{"formula": "Na2Ga2GeO6", "sg": "C2/m", "case": "Ge vacancy", "xc": "r²SCAN with HSE06 band edges", "remark": "further charges may be stable", "transition level above valence band (+1/0) [eV]": 1.41, "transition level below conduction band (+1/0) [eV]": 3.74, "transition level above valence band (-3/-4) [eV]": 4.04, "transition level below conduction band (-3/-4) [eV]": 1.11}
{"formula": "non-crystalline Hf12.5Al25O62.5", "case": "Ir at the Al position (IrAl), site-to-site average", "xc": "HSE06 hybrid DFT", "remark": "this method failed its lab check; a learned potential made the glass", "transition level above valence band (-1/-2) [eV]": 3.83, "transition level below conduction band (-1/-2) [eV]": 1.90, "transition level above valence band (0/-2) [eV]": 3.64, "transition level below conduction band (0/-2) [eV]": 2.09}